First-principles data

orthorhombic perovskite InBiO3 (Pna21) was studied in DFT (r2SCAN), where its volume of the unit cell (20 atoms) equals 283.0 Å³.